At the rVV10 level, a free-standing 2D crystal of Ta4WSe10 in Cm, monoclinic (1 layer) shows an E_vac − E_F of 5.4 eV. According to DFT (r2SCAN), the (001) facet of Sc2NiAl8 in P4/mmm, tetragonal (top layer ScAl, then 2 Al) has an E_vac − E_F of 3.6 eV. At the DFT (r2SCAN) level, the (10-10) facet of ZrAuGa in P-6m2, hexagonal (top layer half a plane of Au, then Ga) shows an E_vac − E_F of 4.3 eV. At the r2SCAN+rVV10 level, the (10-10) surface of PtAgBi2 in P-3m1 shows an E_vac − E_F of 4.2 eV. According to r2SCAN+SOC, the (001) surface of Pt4Sn in Imma (7.3 Å film) has an E_vac − E_F of 5.0 eV. According to DFT (r2SCAN), the (001) facet of Mn3CoB4 in Pm, monoclinic (top layer Co, then B) has an E_vac − E_F of 4.2 eV. According to DFT (r2SCAN), the (102) facet of LiPrGe2 in Pnma, orthorhombic has an E_vac − E_F of 2.5 eV. According to DFT (r2SCAN), the (001) facet of Cu7Ag in Pmmm, orthorhombic (top layer Cu, then Cu, Cu, Cu, Cu, Cu and Cu) has an E_vac − E_F of 4.4 eV. At the DFT (PBEsol) level, the (100) facet of Nb2WMo6 in C2/m, monoclinic (6.1 Å film) shows an E_vac − E_F of 4.0 eV. According to r2SCAN+rVV10, the (001) facet of Sr3Ag4Sb4 in Immm, orthorhombic (top layer SrSb2, then Sr) has an E_vac − E_F of 4.3 eV. According to DFT (r2SCAN), the (10-11) facet of ScMn6Sn6 in P6/mmm, hexagonal (top layer 2 Sn, then 3 Mn) has an E_vac − E_F of 4.3 eV. According to DFT (r2SCAN), the (100) surface of Y3Ag2Au in P4/mmm (ending in Ag2Au over 3 Y) has an E_vac − E_F of 4.1 eV. At the HSE06+D3(BJ) level, a sheet of TiTe5 in Cmcm (1 layer) (remark: doubtful) shows an E_vac − E_F of 4.3 eV. At the DFT (r2SCAN) level, the (112) facet of BaPtSn3 in I4mm, tetragonal (top layer Pt, then BaSn2) shows an E_vac − E_F of 3.7 eV. At the DFT (r2SCAN) level, the (001) facet of Y6C2O2N in C2/m, monoclinic shows an E_vac − E_F of 3.9 eV. According to DFT (PBEsol), the (100) facet of EuGa2Al2 in I4/mmm, tetragonal (4.2 Å film) has an E_vac − E_F of 4.1 eV.